{"compound": "B2 RuAl", "space_group": "Pm-3m", "method": "SevenNet-l3i5 (machine-learned potential)", "unit-cell volume (Z = 1) [Å³]": 27.14}
{"compound": "CaLa3Mn2TiNbO12", "space_group": "P1", "method": "r2SCAN+U", "unit cell volume [Å³]": 256.6, "number of formula units Z": 1, "volume per atom [Å³]": 12.83}
{"compound": "HP1-SiS2", "method": "r2SCAN+D3(BJ)", "volume of the conventional unit cell (Z = 4) [Å³]": 273.8}
{"compound": "ordered CdSe0.5Te0.5", "space_group": "R3m", "method": "HISS", "unit cell volume (hexagonal axes, 24 atoms) [Å³]": 756.6}